Calculations on monoclinic TlKGeO4 in No. 11 with DFT-r2SCAN yield a principal EFG component V_zz at the Ge site of 5.86 ×10²¹ V/m², a Ge-site field-gradient asymmetry parameter of 0.73, a size of the Ge NMR quadrupolar coupling C_Q of 27.8 MHz and a position of the highest-frequency peak in the germanium NQR spectrum of 4.43 MHz.

Calculations on hexagonal Sn3Ir2Zr3 in No. 189 with DFT-r2SCAN yield a principal EFG component V_zz at the Zr site of 9.75 ×10²¹ V/m², a Zr-site field-gradient asymmetry parameter of 0.24, a size of the Zr NMR quadrupolar coupling C_Q of 41.5 MHz, a position of the highest-frequency peak in the zirconium NQR spectrum of 12.3 MHz, a principal EFG component V_zz at the Sn site of -11.2 ×10²¹ V/m² and a Sn-site field-gradient asymmetry parameter of 0.15.

With DFT-r2SCAN, we obtain for Mg3Cu2 in P-3m1 a principal EFG component V_zz at the Cu site of -0.20 ×10²¹ V/m², a Cu-site field-gradient asymmetry parameter of 0.00, a size of the Cu NMR quadrupolar coupling C_Q of 1.05 MHz and a position of the highest-frequency peak in the copper NQR spectrum of 0.525 MHz.

With DFT-r2SCAN, we obtain for tetragonal Cu2BaAs2 in No. 139 a principal EFG component V_zz at the Ba site of -0.24 ×10²¹ V/m², a Ba-site field-gradient asymmetry parameter of 0.00, a size of the Ba NMR quadrupolar coupling C_Q of 1.35 MHz, a position of the highest-frequency peak in the barium NQR spectrum of 0.677 MHz, a principal EFG component V_zz at the Cu site of 0.64 ×10²¹ V/m² and a Cu-site field-gradient asymmetry parameter of 0.00.

With DFT-r2SCAN, we obtain for trigonal Sn6MgSr2 in No. 164 a principal EFG component V_zz at the Sr site of -1.00 ×10²¹ V/m², a Sr-site field-gradient asymmetry parameter of 0.00, a size of the Sr NMR quadrupolar coupling C_Q of 7.38 MHz, a position of the highest-frequency peak in the strontium NQR spectrum of 1.23 MHz, a principal EFG component V_zz at the Mg site of -0.80 ×10²¹ V/m² and a Mg-site field-gradient asymmetry parameter of 0.00.

Calculations on tetragonal AuK4O4 in No. 87 with DFT-r2SCAN yield a principal EFG component V_zz at the K site of 3.23 ×10²¹ V/m², a K-site field-gradient asymmetry parameter of 0.45, a size of the K NMR quadrupolar coupling C_Q of 4.71 MHz, a position of the highest-frequency peak in the potassium NQR spectrum of 2.43 MHz, a principal EFG component V_zz at the O site of 12.7 ×10²¹ V/m² and an O-site field-gradient asymmetry parameter of 0.31.

Calculations on SrIr2 in P63/mmc with DFT-r2SCAN yield a principal EFG component V_zz at the Sr site of 0.35 ×10²¹ V/m², a Sr-site field-gradient asymmetry parameter of 0.00, a size of the Sr NMR quadrupolar coupling C_Q of 2.56 MHz and a position of the highest-frequency peak in the strontium NQR spectrum of 0.427 MHz.

Calculations on tetragonal Fe2CaSr4O6S2 in No. 115 with DFT-r2SCAN yield a principal EFG component V_zz at the S site of 1.59 ×10²¹ V/m², a S-site field-gradient asymmetry parameter of 0.29, a size of the S NMR quadrupolar coupling C_Q of 2.67 MHz and a position of the highest-frequency peak in the sulfur NQR spectrum of 1.35 MHz.